| Formula | Symmetry | Theory | Remark | Net moment [μB/formula unit] |
|---|---|---|---|---|
| LaSmThAl6 intermetallic | P6mm, no. 183 | GGA-PBEsol | 4f moments left out | 0.00 |